First-principles data

## Ba4AsCl5 in Immm
r2SCAN results
lattice constant a: 4.816 angstrom
cell parameter along the b axis: 8.627 angstrom
c: 17.64 angstrom
density: 3.633 g/cm^3
nearest-neighbor distance averaged over all atoms: 3.139 angstrom

## YTa2N4 in Cmcm, As substituting for N (next to 3 Ta and 2 Y), 1 in 24
r2SCAN results
lattice constant a: 3.152 angstrom
cell parameter along the b axis: 10.23 angstrom
c: 10.47 angstrom
average distance from the impurity site to the 5 nearest atoms: 2.514 angstrom
per-atom volume change ΔV/V_0: 3.288 %

## V2IrC in R3m, uniaxial [11-20] strain of +1%
r2SCAN results
lattice constant a: 2.837 angstrom
c: 19.58 angstrom
density: 11.11 g/cm^3
nearest-neighbor distance averaged over all atoms: 2.158 angstrom
shortest Ir–neighbor distance in the first coordination shell: 2.662 angstrom
maximum first-shell bond length around iridium: 2.863 angstrom

## ThCr2Si2-type BaPd2As2
HSE06+D3 results
lattice constant a: 4.410 angstrom
c: 10.126 angstrom
measured: a = 4.486, c = 10.315 Å (high-temperature form, ThCr2Si2 type)

## Zr4N3 in R3m, (0001) in-plane biaxial strain of +0.8%
r2SCAN results
lattice constant a: 3.263 angstrom
c: 31.92 angstrom
density: 6.888 g/cm^3
nearest-neighbor distance averaged over all atoms: 2.280 angstrom
shortest Zr–neighbor distance in the first coordination shell: 2.246 angstrom
maximum first-shell bond length around zirconium: 2.352 angstrom

## VF3 in Pm-3m
r2SCAN results
lattice constant a: 3.846 angstrom
density: 3.152 g/cm^3
nearest-neighbor distance averaged over all atoms: 1.923 angstrom
mean interatomic distance between vanadium and its 6 nearest neighbouring atoms: 1.923 angstrom
measured: VF3 (hexagonal, R-3c): density = 3.363 g/cm³

## Ir3Ge in I4/mcm
r2SCAN results
lattice constant a: 5.282 angstrom
c: 8.184 angstrom

## Cs2CrClBr5 in I4mm, (001) in-plane biaxial strain of -1.2%
r2SCAN results
lattice constant a: 7.139 angstrom
c: 11.61 angstrom
density: 4.224 g/cm^3
nearest-neighbor distance averaged over all atoms: 2.707 angstrom
shortest Cr–neighbor distance in the first coordination shell: 2.340 angstrom
maximum first-shell bond length around chromium: 2.524 angstrom

## SrLaCo in Cmcm
r2SCAN results
lattice constant a: 4.034 angstrom
cell parameter along the b axis: 25.13 angstrom
c: 3.992 angstrom
density: 4.685 g/cm^3
nearest-neighbor distance averaged over all atoms: 3.051 angstrom
mean interatomic distance between cobalt and its 2 nearest neighbouring atoms: 2.249 angstrom

## Ta4NiCo in I422
r2SCAN results
lattice constant a: 6.134 angstrom
c: 4.902 angstrom
density: 15.15 g/cm^3
nearest-neighbor distance averaged over all atoms: 2.557 angstrom
shortest Co–neighbor distance in the first coordination shell: 2.451 angstrom
maximum first-shell bond length around cobalt: 2.610 angstrom

## Rb2O8IBr in I-4m2
HSE06 results
lattice constant a: 5.830 angstrom
c: 14.10 angstrom
density: 3.504 g/cm^3
nearest-neighbor distance averaged over all atoms: 1.904 angstrom
shortest Rb–neighbor distance in the first coordination shell: 2.931 angstrom
maximum first-shell bond length around rubidium: 3.405 angstrom

## SrCaPb2Te4 in Imma
HSE06 results
lattice constant a: 9.259 angstrom
cell parameter along the b axis: 9.260 angstrom
c: 13.09 angstrom
density: 6.227 g/cm^3
nearest-neighbor distance averaged over all atoms: 3.257 angstrom

## Pb2O3 in P21/c
RPBE results
lattice constant a: 7.802 angstrom
cell parameter along the b axis: 5.830 angstrom
c: 8.123 angstrom
lattice angle β: 112.32 °

## MnCo5Ga2 in I4/mmm, (110) in-plane biaxial strain of -1%
PBEsol results
lattice constant a: 4.025 angstrom
c: 11.15 angstrom
density: 8.990 g/cm^3
nearest-neighbor distance averaged over all atoms: 2.435 angstrom
shortest Ga–neighbor distance in the first coordination shell: 2.472 angstrom
maximum first-shell bond length around gallium: 2.478 angstrom

## MgGeSb2 in I-42d, pressure: 1.5 GPa
HSE06 results
lattice constant a: 6.364 angstrom
c: 12.00 angstrom
density: 4.653 g/cm^3
nearest-neighbor distance averaged over all atoms: 2.666 angstrom
average Sb-site bond length (4 nearest neighbors): 2.707 angstrom

## Ni2Ge in P63/mmc
r2SCAN results
lattice constant a: 3.981 angstrom
c: 5.031 angstrom
density: 9.138 g/cm^3
nearest-neighbor distance averaged over all atoms: 2.371 angstrom
measured: a = 3.934, c = 5.056 Å (B8_1)